Computed values

With r2SCAN+rVV10, we obtain for Pt2ZrSe6 in P-3m1, no. 164 (temperature: 300) a largest principal value of the lattice thermal conductivity tensor at 300 K from r²SCAN with van der Waals interactions of 43.6 W/(m·K), a r2SCAN+rVV10 anisotropy ratio (max/min) of the lattice thermal conductivity at 300 K of 46.0, a lattice contribution to the thermal conductivity at 300 K (directional average, single isotope per element, r2SCAN + BTE) of 30.83 W/(m·K), an average frequency-normalised phonon broadening at 300 K from r2SCAN including dispersion interactions of 1.0 %, a four-phonon contribution to the total scattering rate of heat-carrying phonons at 300 K (BTE, r2SCAN) of 7 % and a thermal-conductivity-weighted median phonon mean free path at 300 K from r2SCAN BTE calculations of 135.0 nm. With SevenNet-l3i5 (machine-learned potential), we obtain for a neutral potassium-site vacancy in KRbAgAlF6 in F-43m, no. 216 (40-atom cell, from the pure elements) a formation enthalpy of 4.20 eV. Calculations on MgPd in Pm-3m (on the lattice of MgAu) with optB88-vdW yield an average DOS within approximately ±0.2 eV of the Fermi level of 0.469 states/eV per atom, an average v_F of 8.154 10⁵ m/s, a free-carrier plasma energy averaged over all directions of 7.522 eV and a mean ρ_0 × λ over crystal directions of 8.497 10⁻¹⁶ Ω m². With r2SCAN, we obtain for K4SrU3O12 in Im-3m, no. 229 a B_0 of 104 GPa. Calculations on RbP2N3S in P21 with r2SCAN+rVV10 yield a B_0 of 47 GPa. With HSE06@PBE, we obtain for K2CaC2O6 in R-3m, no. 166 a calculated band-gap energy of 6.54 eV. Calculations on Ni4PbSn in I4/mmm, no. 139 with r2SCAN (remark: the magnetic order is undecided) yield a maximum on-site magnetic moment of 0.16 Bohr magnetons, a saturation magnetization of 0.05 T, an absolute DOS spin polarization at E_F of 42 % and a min(E_non-FM) − E_FM of 0.0 meV per magnetic atom. With PET-OMat-S (machine-learned potential), we obtain for B1 zinc monoselenide a ΔH_f of -0.40 eV/atom. When ZnSe (F-43m) is measured, the formation enthalpy is -163 kJ/mol (298 K).